First-principles data

NaRhO2(0001) [R-3m] contacted by yttrium disilicide (10-11) [P6/mmm] | r2SCAN+rVV10 with HSE06 band edges (remark: this method failed a lab check: a barrier's change between two metals on one substrate) | electron barrier: 2.09 eV | hole barrier: 1.16 eV
La2Pd3Si5 (lanthanum palladium silicide) (Ibam) | DFT-r2SCAN | permittivity at 633 nm (ε1): 2.2 | permittivity at 633 nm (ε2): 18
CeNi4Al intermetallic (Cmmm) | DFT-r2SCAN | formation energy: -0.46 eV/atom
MnRuFeAl intermetallic (R3m), neutral vacancy on the Fe sublattice (V_Fe), supercell size: 32 atoms, reference: pure elements | DFT-r2SCAN (remark: doubtful: it includes the strain energy of another functional's geometry) | formation energy: 0.85 eV